* MoTlOCl4 [C2, #5]: rev-vdW-DF2 volume 23.7 Å³ per atom
* LiY2Ir [Fm-3m]: r2SCAN electrons per atom (filled shells, Y 4d) 2.2, band centre from the Fermi level (filled shells, Y 4d) -1.92 eV, electrons per atom (filled shells, Ir 5d) 8.1, band centre from the Fermi level (filled shells, Ir 5d) -2.56 eV
* CuScAs2O7 [C2, #5], conduction electrons: HSE06 + spin-orbit coupling highest power factor over relaxation time (300 K) 2.8 ×10¹⁰ W/(m K² s), highest power factor over relaxation time (600 K) 7.7 ×10¹⁰ W/(m K² s), highest power factor over relaxation time (900 K) 14 ×10¹⁰ W/(m K² s)
* ferroelectric lithium metatantalate [R3c, #161], Ti-for-Li substitution: HSE06 zero phonon line (hole capture at charge +2) 3.62 eV, relaxation energy (hole capture at charge +2) 1.19 eV, mean phonon energy (hole capture at charge +2) 75 meV, lower bound on the Huang Rhys factor (hole capture at charge +2) 16.0, classical barrier to nonradiative capture (hole capture at charge +2) 1.24 eV, emission peak if radiative (hole capture at charge +2) 2.43 eV
* La2ScTiO6 [P21/c, #14]: HSE06 theoretical band gap 2.13 eV
* Pd5TlP [P4/mmm, #123]: r2SCAN root-mean-square Fermi velocity 6.74 10⁵ m/s, plasma frequency along a 3.01 eV, plasma frequency along b 3.01 eV, plasma frequency along c 3.70 eV
* FePd15Sn4 [P4/mmm, #123]: r2SCAN + spin-orbit coupling magnetic anisotropy constant -0.21 MJ/m³, magnetic anisotropy energy -0.41 meV per magnetic atom, spin magnetisation 0.18 T
* Zr2Mn6B [Fm-3m, #225], parallel magnetic moments: AM05 largest spin moment on one atom 1.801 μB
* La4Co3FeO12 [P-1]: r2SCAN+U electrons per atom (filled shells, Fe 3d) 5.6, band centre from the valence band top (filled shells, Fe 3d) -5.72 eV, electrons per atom (filled shells, O 2p) 4.9, band centre from the valence band top (filled shells, O 2p) -2.64 eV
* La2Se2S [Cmc21, #36]: r2SCAN+rVV10 shifted to the HSE06 gap refractive index at 589 nm (along a) 2.93, refractive index at 589 nm (along b) 3.00, refractive index at 589 nm (along c) 2.90
* NaPuF4 [P4/mmm, #123]: r2SCAN+U energy above hull 7 meV/atom, density 6.58 g/cm³
* spinel nickel orthogermanate, absolute temperature 300 K: r2SCAN+U cubic forces at classical thermal displacements percent of harmonic 16, four phonon percent of heat carrying phonons scattering 3, tunnelling percent of conductivity 1
* ZnSiPAs [Cc, #9]: DSH theoretical band gap 1.78 eV
* YGaCO [R-3m, #166], under uniaxial strain of -4.5% in the [1-100] direction: PBEsol lowest optical phonon at the zone centre (negative if imaginary) 85.85 cm⁻¹, mean electronic relative permittivity 8.343, long-wavelength refractive index (mean over directions) 2.888
* RbHoO2 [R-3m], at 300 K: r2SCAN lattice thermal conductivity 8.5 W/(m K), isotopically pure lattice thermal conductivity 8.6 W/(m K), lattice thermal conductivity in 100 nm grains 6.4 W/(m K), lattice thermal diffusivity 4.0 mm²/s, isochoric heat capacity 2.15 MJ/(m³ K), heat capacity weighted anharmonic linewidth percent of frequency 1.8
* cuprous aluminum tetrabromide (CuAlBr4) [P-42c, #112]: r2SCAN bulk modulus 14 GPa
* SbSe [P21/m], temperature: 300: r2SCAN+rVV10 lattice thermal conductivity along c at 300 K by the Boltzmann equation in r2SCAN 0.76 W/(m K)
* Ba2Y2Mn4O11 [Cmmm, #65]: r2SCAN+U gap slope with pressure -7.5 meV/GPa, theoretical gap slope with log volume 1.12 eV, theoretical least direct gap slope with log volume 0.90 eV, log moment slope with log volume 0.21, hydrostatic bulk modulus 148 GPa
* CrAg3Se4 [P-43m, #215]: LDA net moment 0.00 μB per atom
* TiSn3S5Se3 [P3m1]: r2SCAN+rVV10 lowest optical phonon at the zone centre (negative if imaginary) 15.81 cm⁻¹
* Zr4CoSi [P4/mcc]: r2SCAN states at the Fermi level per eV per atom of its element (Zr 4d) 0.93, states at the Fermi level per eV per atom of its element (Co 3d) 0.75, states at the Fermi level per eV per atom of its element (Si 3p) 0.18
* PbTmInCl6 [P-31c, #163]: r2SCAN+rVV10 (remark: 4f levels left out) theoretical least direct gap 3.72 eV
* AuTe2S [P-1, #2]: r2SCAN+rVV10 resistivity times mean free path along worst axis 68.9 ×10⁻¹⁶ Ω m²
* Tl2PbHgCl4 [C2/m]: r2SCAN+rVV10 electrons per atom (filled shells, Hg 5d) 10, band centre from the valence band top (filled shells, Hg 5d) -5.32 eV, electrons per atom (filled shells, Cl 3p) 5.5, band centre from the valence band top (filled shells, Cl 3p) -2.71 eV
* V2AlC(0001) on top of Cu2CdGeSe4(103): r2SCAN+rVV10 (remark: this method failed a lab check: work of separation) work of separation 3.22 J/m²
* La6CSe3S2 [C2/m]: r2SCAN+rVV10 energy of formation -2.03 eV per atom
* K3Nd2SmSe6 [C2/m]: r2SCAN+rVV10 shifted to the HSE06 gap (remark: 4f levels left out) onset of direct absorption at 1 per μm 3.25 eV, theoretical onset above band gap 0.62 eV, onset of direct absorption at 10 per μm 3.37 eV, direct absorption at 589 nm 0.00 per μm, efficiency of an ideal solar cell 0.5 μm thick by direct absorption 2.0 %
* YUSe4 [C2/m, #12]: r2SCAN+rVV10 sizes of spin moments (with spin-orbit coupling, U) 1.22 μB
* BiTa3O9 [P21/m, #11]: r2SCAN elastic constant (C11) 248 GPa, elastic constant (C12) 40.9 GPa, elastic constant (C13) 105 GPa, elastic constant (C22) 317 GPa, elastic constant (C23) 19.3 GPa, elastic constant (C33) 203 GPa
* Y2Si3 [Cmcm, #63]: r2SCAN reflectance (450 nm) 47 %, reflectance (550 nm) 57 %, reflectance (633 nm) 59 %, reflectance (650 nm) 60 %
* double-layer IrBr3: r2SCAN+rVV10 (remark: this method failed a lab check: normal stiffness) normal stiffness 48.0 GPa/nm
* ordered SrGa1.5Al0.5 [P-6m2, #187]: HSE06 volume 26.6 Å³ per atom